r2SCAN+rVV10 run on chloromagnesite (MgCl₂), evaluated at temperature T = 600 K finished: frequency below which heat is carried in 100 nm grains (50%) = 93 cm-1, frequency below which heat is carried in 100 nm grains (90%) = 183 cm-1
r2SCAN run on orthorhombic Y₃CSb in #65 finished: colour CIELAB (L*) = 67, colour CIELAB (a*) = 1, colour CIELAB (b*) = 0.00, colour CIELAB (C*) = 1